DFT results

hexagonal WZrC2 (No. 187) | DFT-PBEsol | resistivity times mean free path, ρλ (mean over directions): 24.75 10⁻¹⁶ Ω m² | resistivity times mean free path, ρλ (in the basal plane): 36.31 10⁻¹⁶ Ω m² | resistivity times mean free path, ρλ (along c): 15.12 10⁻¹⁶ Ω m² | Poisson's ratio (Hill average): 0.276 | longitudinal speed of sound in a polycrystal: 6.883 km/s | transverse speed of sound in a polycrystal: 3.831 km/s
TiNbAl2 (I-4m2) | DFT-PBEsol | resistivity times mean free path, ρλ (mean over directions): 13.59 10⁻¹⁶ Ω m² | resistivity times mean free path, ρλ (in the basal plane): 15.64 10⁻¹⁶ Ω m² | resistivity times mean free path, ρλ (along c): 10.78 10⁻¹⁶ Ω m² | Poisson's ratio (Hill average): 0.285
tetragonal AuPt (No. 123) | DFT-PBEsol | resistivity times mean free path, ρλ (mean over directions): 7.244 10⁻¹⁶ Ω m² | resistivity times mean free path, ρλ (in the basal plane): 6.710 10⁻¹⁶ Ω m² | resistivity times mean free path, ρλ (along c): 8.616 10⁻¹⁶ Ω m² | Poisson's ratio (Hill average): 0.419 | longitudinal speed of sound in a polycrystal: 3.692 km/s | transverse speed of sound in a polycrystal: 1.377 km/s
rhombohedral MoZrSi2 (No. 166) | DFT-r2SCAN | resistivity times mean free path, ρλ (mean over directions): 15.71 10⁻¹⁶ Ω m² | resistivity times mean free path, ρλ (in the basal plane): 12.25 10⁻¹⁶ Ω m² | resistivity times mean free path, ρλ (along c): 36.25 10⁻¹⁶ Ω m² | Poisson's ratio (Hill average): 0.336 | longitudinal speed of sound in a polycrystal: 6.106 km/s | transverse speed of sound in a polycrystal: 3.031 km/s
TiTaW2 (P4/mmm) | DFT-PBEsol | resistivity times mean free path, ρλ (mean over directions): 4.705 10⁻¹⁶ Ω m² | resistivity times mean free path, ρλ (in the basal plane): 4.796 10⁻¹⁶ Ω m² | resistivity times mean free path, ρλ (along c): 4.533 10⁻¹⁶ Ω m² | Poisson's ratio (Hill average): 0.370 | longitudinal speed of sound in a polycrystal: 4.568 km/s | transverse speed of sound in a polycrystal: 2.075 km/s
tetragonal TiRhRuTa (No. 99) | DFT-PBEsol | resistivity times mean free path, ρλ (mean over directions): 8.252 10⁻¹⁶ Ω m² | resistivity times mean free path, ρλ (in the basal plane): 9.028 10⁻¹⁶ Ω m² | resistivity times mean free path, ρλ (along c): 7.040 10⁻¹⁶ Ω m² | Poisson's ratio (Hill average): 0.340 | longitudinal speed of sound in a polycrystal: 5.464 km/s | transverse speed of sound in a polycrystal: 2.691 km/s
trigonal HfTaC2 (No. 164) | DFT-PBEsol | resistivity times mean free path, ρλ (mean over directions): 12.65 10⁻¹⁶ Ω m² | resistivity times mean free path, ρλ (in the basal plane): 12.30 10⁻¹⁶ Ω m² | resistivity times mean free path, ρλ (along c): 13.41 10⁻¹⁶ Ω m² | Poisson's ratio (Hill average): 0.237 | longitudinal speed of sound in a polycrystal: 6.144 km/s | transverse speed of sound in a polycrystal: 3.608 km/s
tetragonal TaAs2 (No. 139) | DFT-PBEsol | resistivity times mean free path, ρλ (mean over directions): 7.476 10⁻¹⁶ Ω m² | resistivity times mean free path, ρλ (in the basal plane): 7.370 10⁻¹⁶ Ω m² | resistivity times mean free path, ρλ (along c): 7.698 10⁻¹⁶ Ω m² | Poisson's ratio (Hill average): 0.257 | longitudinal speed of sound in a polycrystal: 5.008 km/s | transverse speed of sound in a polycrystal: 2.862 km/s
trigonal RuCuAg2 (No. 156), constrained to the Ag2CuAl lattice | DFT-PBEsol | resistivity times mean free path, ρλ (mean over directions): 9.138 10⁻¹⁶ Ω m² | resistivity times mean free path, ρλ (in the basal plane): 8.219 10⁻¹⁶ Ω m² | resistivity times mean free path, ρλ (along c): 11.77 10⁻¹⁶ Ω m²
trigonal AlCu2Ag (No. 164) | DFT-r2SCAN | resistivity times mean free path, ρλ (mean over directions): 10.16 10⁻¹⁶ Ω m² | resistivity times mean free path, ρλ (in the basal plane): 9.341 10⁻¹⁶ Ω m² | resistivity times mean free path, ρλ (along c): 12.31 10⁻¹⁶ Ω m² | Poisson's ratio (Hill average): 0.344 | longitudinal speed of sound in a polycrystal: 4.846 km/s | transverse speed of sound in a polycrystal: 2.363 km/s
L10 GaTi | DFT-PBEsol | resistivity times mean free path, ρλ (mean over directions): 9.405 10⁻¹⁶ Ω m² | resistivity times mean free path, ρλ (in the basal plane): 8.425 10⁻¹⁶ Ω m² | resistivity times mean free path, ρλ (along c): 12.25 10⁻¹⁶ Ω m² | Poisson's ratio (Hill average): 0.254 | longitudinal speed of sound in a polycrystal: 5.976 km/s | transverse speed of sound in a polycrystal: 3.432 km/s
AgPdSn2 (P-3m1) | DFT-r2SCAN | resistivity times mean free path, ρλ (mean over directions): 11.53 10⁻¹⁶ Ω m² | resistivity times mean free path, ρλ (in the basal plane): 10.31 10⁻¹⁶ Ω m² | resistivity times mean free path, ρλ (along c): 15.08 10⁻¹⁶ Ω m² | Poisson's ratio (Hill average): 0.378